formula; space group; method; remark; mixing enthalpy with respect to Cm Cd₃Zn₃Se₂Te₄ and Cm Cd₃Zn₃O₂Te₄ [meV atom⁻¹]
Cd₃Zn₃SeOTe₄; Cm; r2SCAN+D3(BJ); doubtful: it includes the strain energy of another functional's geometry; 35.31